Task: estimate the DFT-r2SCAN result for Ba2Pt6SnB (R-3m).
Answer: 450 nm reflectance 49 %, 550 nm reflectance 55 %, 633 nm reflectance 55 % and 650 nm reflectance 55 %

Q: What does DFT-r2SCAN give for orthorhombic In3PdSr4 (Pmm2)?
A: The 450 nm reflectance is 46 %, the 550 nm reflectance is 47 %, the 633 nm reflectance is 60 % and the 650 nm reflectance is 60 %.

Task: estimate the DFT-r2SCAN result for BaMg2Cu (Cmcm).
Answer: 450 nm reflectance 67 %, 550 nm reflectance 63 %, 633 nm reflectance 57 % and 650 nm reflectance 57 %

Task: estimate the DFT-r2SCAN result for tetragonal Ag3Au12Sb (P4/mmm).
Answer: 450 nm reflectance 53 %, 550 nm reflectance 63 %, 633 nm reflectance 79 % and 650 nm reflectance 81 %

Task: estimate the DFT-r2SCAN result for Ca2MgZn4Ga3 (P-4m2).
Answer: 450 nm reflectance 55 %, 550 nm reflectance 54 %, 633 nm reflectance 48 % and 650 nm reflectance 49 %

Q: What does DFT-r2SCAN give for Hf3O (P6322)?
A: The 450 nm reflectance is 51 %, the 550 nm reflectance is 47 %, the 633 nm reflectance is 46 % and the 650 nm reflectance is 46 %.

Q: What does DFT-r2SCAN give for monoclinic P2PtSe3Y6 (C2/m)?
A: The 450 nm reflectance is 25 %, the 550 nm reflectance is 20 %, the 633 nm reflectance is 22 % and the 650 nm reflectance is 22 %.

Task: estimate the DFT-r2SCAN result for TaRu3 (I4/mmm).
Answer: 450 nm reflectance 62 %, 550 nm reflectance 63 %, 633 nm reflectance 63 % and 650 nm reflectance 64 %